Calculated properties

Co2FePt (space group I4/mmm, #139) by r²SCAN -> average Bader charge of Fe 0.55 e, average Bader charge of Co 0.24 e, average Bader charge of Pt -1.03 e
CdHgTe4Zn2 (space group Cm, #8) by LDA -> volume 30 Å^3/atom
As3CuZr2 (space group P-4m2, #115) by r²SCAN -> Drude plasma frequency 4.10 eV, root-mean-square Fermi velocity 6.78 ×10⁵ m/s, product of resistivity and mean free path 21.5 ×10⁻¹⁶ Ω m², min. plasma freq. 2.09 eV, Drude plasma energy (maximum over directions) 4.80 eV, ρλ along the most favorable axis 16.5 ×10⁻¹⁶ Ω m²
SrZrSe3 (space group Pnma) by r2SCAN+rVV10 shifted to the HSE06 gap -> theoretical offset of the absorption onset above the band gap 0.79 eV, absorption threshold for vertical transitions at α = 10 μm⁻¹ 2.33 eV, linear absorption coefficient (direct transitions, 589 nm) 6.8 per μm, ideal solar cell efficiency η (thickness L = 0.5 μm, direct absorption) 14.2 %
Ga2Se3TeTl2 (space group R3m, #160), +2.4% biaxial strain parallel to (0001), zero out-of-plane strain by r2SCAN+D3(BJ)-ATM -> theoretical smallest direct gap 0.364 eV
Al5Co2NiRu2, (11-20) slab, thickness: approx. 8 Å, indexing: ordered cell, substitution: Si for outermost Al by HSE06 (remark: doubtful) -> largest local spin magnetic moment μ_spin 1.581 μ_B
HgSSc3(101) surface (space group Pnma, #62) by r2SCAN+rVV10 -> WF 3.3 eV
P3121 GeO2(01-11) on I-43d Bi4Ge3O12(100), fit 2 by r2SCAN+rVV10 -> minimum distance across the interface d_min 1.69 Å
MgO6Ra2Te (space group Fm-3m, #225) by r²SCAN -> zz component of the Ra electric-field-gradient tensor in its principal axis system 0.00 ×10²¹ V/m², zz component of the Mg electric-field-gradient tensor in its principal axis system 0.00 ×10²¹ V/m², zz component of the Te electric-field-gradient tensor in its principal axis system 0.00 ×10²¹ V/m², zz component of the O electric-field-gradient tensor in its principal axis system 12.5 ×10²¹ V/m², asymmetry parameter of the electric field gradient at O 0.00, magnitude of C_Q(O) 7.71 MHz
Mo in place of Co at the interface of CoSi2(001) on Si(001), sevenfold, 1.69×10¹⁴ per cm² by HSE06 (remark: another sort of site lies lower; the contact is strongly strained; a lone dopant may differ; an idealized interface; the same calculation in r2SCAN failed its lab check) -> energy on the Co site in the first atomic layer of CoSi2 relative to the main interface site 0.00 eV, E_rel of the interface interstitial vs. the main interface site -0.20 eV, E_rel (Co site, CoSi2 interior, main interface site = 0) 0.68 eV
InPt5Sc4 (space group P4/mmm, #123) by r²SCAN -> absorption cross section per unit volume of a small sphere in water from 400 to 700 nm 28 μm²/μm³, absorption cross section per unit volume of a small sphere in water from 700 to 1350 nm 6.0 μm²/μm³
GeIn2Te (space group I-42d, #122), n-type carriers by r2SCAN+SOC (remark: The undoped crystal's own electrons and holes change the coefficient by 10 μV/K or more up to 10¹⁸ per cm³ at 600 K and up to 10¹⁸ at 900 K, and the second set's often at heavier doping and lower temperature too. Those values hang on the gap, and on giving electrons and holes the same relaxation time. r2SCAN usually makes a gap too narrow. HSE06 gives these bands a gap of 0.36 eV) -> largest ratio of power factor to scattering time at 300 K 0.44 ×10¹⁰ W/(m K² s), largest ratio of power factor to scattering time at 600 K 1.6 ×10¹⁰ W/(m K² s), largest ratio of power factor to scattering time at 900 K 4.4 ×10¹⁰ W/(m K² s)
AsS3Y3 (space group Pm-3m, #221) by HSE06 -> theoretical E_gap 1.1 eV
Co2O12Y5 (space group P1, #1) by r2SCAN+U -> Néel transition temperature 4.3 K, MFA critical temperature T_c 21 K, Curie–Weiss temperature 2.8 K, width of the magnon spectrum 13 meV, largest spin-wave velocity 1.4 km/s, slowest magnon speed 0.35 km/s
CoInO6Te (space group P312, #149) by r2SCAN and r2SCAN+U -> n_o 2.320, refractive index n_c (E ∥ c) 2.042
Fm-3m MgO(100) on I4/mmm Ca4As2O(001) by r2SCAN+rVV10 with HSE06 band edges -> valence band step from Ca4As2O to MgO -2.90 eV, conduction band step from Ca4As2O to MgO 1.94 eV
Au3Ga6Sr2 (space group P-62m, #189) by r²SCAN -> Re(ε) at 633 nm -7.7, ε_2 at 633 nm 18
As2MnO4 (space group P42/mbc, #135) by r²SCAN -> modulus of rigidity 22 GPa, Young's modulus of elasticity 59 GPa
Mg6S3Se2Te (space group R3m, #160) by PBEsol -> volume 25 Å^3/atom
gallium niobate (space group C2/m, #12) by r²SCAN -> frequency of the lowest Γ-point optical mode (negative values denote imaginary frequencies) 110.8 cm⁻¹, average high-frequency dielectric constant 4.213, mean long-wavelength refractive index 2.053
Cr2F8MnZn (space group C2/m, #12), neutral Li_i, 24-atom simulation cell by PBEsol (remark: not the ground state; doubtful) -> theoretical largest spacing between adjacent energy levels near the Fermi level 0.627 eV
Sb3Sc3Zr2 (space group P63/mcm, #193) by r²SCAN -> magnitude of C_Q(Zr) 2.69 MHz, Zr NQR frequency ν_NQR (highest line) 0.808 MHz, zz component of the Sb electric-field-gradient tensor in its principal axis system 6.59 ×10²¹ V/m², asymmetry parameter of the electric field gradient at Sb 0.66, magnitude of C_Q(Sb) 86.5 MHz, Sb NQR frequency ν_NQR (highest line) 24.2 MHz
Cd3S2Se4Zn3 (space group P3m1, #156) by PET-OMat-S (machine-learned potential) -> volume 25 Å^3/atom
Hg2Yb (space group P6/mmm, #191) by r²SCAN -> N_5d(E_F) of Yb in states/(eV·Yb atom) 0.71, N_4f(E_F) of Yb in states/(eV·Yb atom) 0.91, N_5d(E_F) of Hg in states/(eV·Hg atom) 0.013